Calculated properties

Co₂ZnGa in I4/mmm, tetragonal / DFT (r2SCAN) / unit cell volume 93.92 Å³ / number of atoms in the cell 8 / volume per atom 11.74 Å³
Li₃Mg₂ZnN₃ in I4̄m2, tetragonal / DFT (r2SCAN) / cell volume 179.1 Å³ / number of atoms in the cell 18